At the r2SCAN+U level, CoThCl6 (C2/c, #15) shows a volume of the conventional unit cell of 4149 Å³ and a number of formula units Z of 20.
At the PBEsol level, Sc3TiO6 (P-62m) shows a volume of the conventional unit cell of 139.2 Å³ and a number of atoms in the cell of 10.
At the r²SCAN level, Y2Ni9Ga (Cmmm, #65) shows a volume of the conventional unit cell of 324.0 Å³ and a number of atoms in the cell of 24.
According to PBE, sodium ferrite (C2/m, #12) has a volume of the conventional unit cell of 86.90 Å³ and a number of atoms in the cell of 8.
According to MS1, CdHg4Te5 (R3m) has a volume of the conventional unit cell (hexagonal axes) of 1042 Å³ and a number of atoms in the cell of 30.
At the LDA level, tetragonal KN3 (I4/mcm) shows a volume of the conventional unit cell (16 atoms) of 234.8 Å³ and a volume per atom of 14.68 Å³.
According to r²SCAN, Sc3BC (R-3m, #166) has a volume of the conventional unit cell (hexagonal axes, Z = 6) of 482.4 Å³ and a volume per atom of 16.08 Å³.
At the PBE level, Ta3NbC4 (Pmm2, #25) shows a volume of the conventional unit cell of 93.04 Å³, a number of formula units Z of 1 and a volume per atom of 11.63 Å³.
At the GFN1-xTB (tight binding) level, In7As6Sb (R3m, #160) shows a volume of the conventional unit cell (hexagonal axes) of 1219 Å³ and a number of atoms in the cell of 42.
According to r²SCAN, KMnH3 (Pm-3m, #221) has a volume of the conventional unit cell (Z = 1) of 61.35 Å³.
According to r²SCAN, MgNbRhZn (F-43m, #216) has a volume of the conventional unit cell of 249.4 Å³, a number of formula units Z of 4 and a volume per atom of 15.59 Å³.
At the r²SCAN level, Ta2Cr3Ni (R-3m, #166) shows a volume of the conventional unit cell (hexagonal axes) of 239.6 Å³ and a number of formula units Z of 3.
According to r2SCAN+U, Cu3GeO4 (Pmn21) has a volume of the conventional unit cell of 184.8 Å³ and a number of atoms in the cell of 16.
According to r²SCAN, Zr3Ti2Ga3 (P6_3/mcm, #193) has a volume of the conventional unit cell (Z = 2) of 298.9 Å³.
According to r²SCAN, La6MgGa (I4/mmm, #139) has a volume of the conventional unit cell (16 atoms) of 541.1 Å³ and a volume per atom of 33.82 Å³.
At the r2SCAN+rVV10 level, In4S5 (P-3m1, #164) shows a volume of the conventional unit cell of 221.0 Å³ and a number of atoms in the cell of 9.
According to r²SCAN, MoTaAlC (P-6m2, #187) has a volume of the conventional unit cell of 110.3 Å³, a number of formula units Z of 2 and a volume per atom of 13.79 Å³.
At the r²SCAN level, Cs2Li4Br3Cl3 (I222, #23) shows a volume of the conventional unit cell of 663.9 Å³, a number of atoms in the cell of 24 and a volume per atom of 27.66 Å³.
According to PBEsol, B2 FeCo (Pm-3m) has a volume of the conventional unit cell of 21.93 Å³, a number of atoms in the cell of 2 and a volume per atom of 10.96 Å³.
At the vdW-DF-cx level, TaWAl6 (P4/mmm, #123) shows a volume of the conventional unit cell (8 atoms) of 123.4 Å³.
At the r²SCAN level, Ba3PbS4 (Pm-3m, #221) shows a volume of the conventional unit cell of 255.4 Å³, a number of atoms in the cell of 8 and a volume per atom of 31.92 Å³.
According to r2SCAN+U+rVV10, AuVCl6 (R-3, #148) has a volume of the conventional unit cell (hexagonal axes) of 3692 Å³ and a number of formula units Z of 18.
According to PBEsol, Li3BiSe4 (Cmmm) has a volume of the conventional unit cell of 326.0 Å³ and a number of formula units Z of 2.
According to PBEsol, ZrHfSiGe (Pmmm, #47) has a volume of the conventional unit cell of 71.64 Å³ and a number of formula units Z of 1.
According to OFR2, TaWSi (P-62m, #189) has a volume of the conventional unit cell (9 atoms) of 136.3 Å³.
At the r2SCAN+D4 level, cristobalite-type boron phosphate (I-4, #82) shows a volume of the conventional unit cell (12 atoms) of 124.4 Å³.
At the r²SCAN level, ScOsP (R3, #146) shows a volume of the conventional unit cell (hexagonal axes, 81 atoms) of 1207 Å³.
At the PET-OMat-S (machine-learned potential) level, copper chromium disulfide (R3m, #160) shows a volume of the conventional unit cell (hexagonal axes) of 197.4 Å³ and a number of atoms in the cell of 12.
According to PBEsol, Mg3Hg2Se5 (I-4m2) has a volume of the conventional unit cell of 545.4 Å³, a number of formula units Z of 2 and a volume per atom of 27.27 Å³.
At the r2SCAN+rVV10 level, GeNb2Mo2S8 (Cmce, #64) shows a volume of the conventional unit cell (52 atoms) of 994.2 Å³ and a volume per atom of 19.12 Å³.
According to WC, nickel ditelluride (Pa-3, #205) has a volume of the conventional unit cell of 257.6 Å³ and a number of atoms in the cell of 12.
At the r²SCAN level, Mn4CoNi3 (Fmm2, #42) shows a volume of the conventional unit cell (32 atoms) of 383.1 Å³.